Within r2SCAN meta-GGA, mu-Nb7Ni6 is found to have a nearest neighbours (Ni–Ni) of 2.41 Å, a nearest neighbours (Nb–Ni) of 2.55 Å and a nearest neighbours (Nb–Nb) of 2.61 Å. Within r2SCAN meta-GGA, Sr2Ni2Ir (C2/c) is found to have a nearest neighbours (Ni–Ni) of 2.33 Å, a nearest neighbours (Ni–Ir) of 2.39 Å and a nearest neighbours (Sr–Ni) of 3.06 Å. Within r2SCAN+rVV10, C2H7B7ClIP2 (P21/c) is found to have a nearest neighbours (B–I) of 2.19 Å. Within r2SCAN meta-GGA, KAlAs2O7 (P-1) is found to have a nearest neighbours (As–O) of 1.65 Å, a nearest neighbours (Al–O) of 1.87 Å and a nearest neighbours (K–O) of 2.77 Å.